Simulation summary

InGa₂AlSb₄ [Fmm2, No. 42] / SevenNet-l3i5+D3(BJ) (machine-learned potential) / energy relative to the I-4 order 0.548 meV/atom